First-principles data

CsIrF6 (R-3m), +0.75% uniaxial strain along [0001] by DFT (r2SCAN) => mean strain normal to the load axis -0.072 %
Ag3Na3Sb2 (R-3m, No. 166), uniaxial [0001] strain of +2% by hybrid DFT (HSE06) => mean strain normal to the load axis -0.408 %